{"compound": "a-As27Te73 (at.%)", "method": "r²SCAN+rVV10", "remark": "a learned potential made the glass; this method failed its lab check; its conductivities tend to be low", "diffuson thermal conductivity (Allen-Feldman) at 300 K [W/mK]": 0.130, "thermal diffusivity α at 300 K [mm²/s]": 0.111}
{"compound": "a-C65Si17N11H7 (2.891 g/cc)", "method": "r²SCAN+rVV10", "remark": "a learned potential made the glass; the alloy has partly unmixed; this method failed its lab check; its conductivities tend to be low", "diffuson thermal conductivity (Allen-Feldman) at 300 K [W/mK]": 1.48, "thermal diffusivity α at 300 K [mm²/s]": 0.708}
{"compound": "a-In2O3–SnO2–ZnO (52.7 mol% In2O3, 32.1 mol% SnO2, 15.3 mol% ZnO)", "method": "r²SCAN+rVV10", "remark": "a learned potential made the glass; this method failed its lab check; its conductivities tend to be low", "diffuson thermal conductivity (Allen-Feldman) at 300 K [W/mK]": 0.785, "thermal diffusivity α at 300 K [mm²/s]": 0.315}
{"compound": "a-(HfO2)0.734(Nb2O5)0.127(Y2O3)0.076(La2O3)0.063", "method": "r²SCAN+rVV10", "remark": "a learned potential made the glass; this method failed its lab check; its conductivities tend to be low", "diffuson thermal conductivity (Allen-Feldman) at 300 K [W/mK]": 0.816, "thermal diffusivity α at 300 K [mm²/s]": 0.336}
{"compound": "amorphous Sb35Ge7S50Se8", "method": "r²SCAN+rVV10", "remark": "a learned potential made the glass; this method failed its lab check; its conductivities tend to be low", "diffuson thermal conductivity (Allen-Feldman) at 300 K [W/mK]": 0.176, "thermal diffusivity α at 300 K [mm²/s]": 0.131}
{"compound": "a-Al0.6Si0.25Sc0.15O0.65N0.65", "method": "r²SCAN+rVV10", "remark": "a learned potential made the glass; this method failed its lab check; its conductivities tend to be low", "diffuson thermal conductivity (Allen-Feldman) at 300 K [W/mK]": 1.31, "thermal diffusivity α at 300 K [mm²/s]": 0.563}
{"compound": "a-SnO2–ZnO (64 mol% SnO2, 36 mol% ZnO)", "method": "r²SCAN+rVV10", "remark": "a learned potential made the glass; this method failed its lab check; its conductivities tend to be low", "diffuson thermal conductivity (Allen-Feldman) at 300 K [W/mK]": 0.812, "thermal diffusivity α at 300 K [mm²/s]": 0.318}
{"compound": "a-(Ta2O5)0.397(BaO)0.29(Ga2O3)0.13(GeO2)0.183", "method": "r²SCAN+rVV10", "remark": "a learned potential made the glass; this method failed its lab check; its conductivities tend to be low", "diffuson thermal conductivity (Allen-Feldman) at 300 K [W/mK]": 0.566, "thermal diffusivity α at 300 K [mm²/s]": 0.268}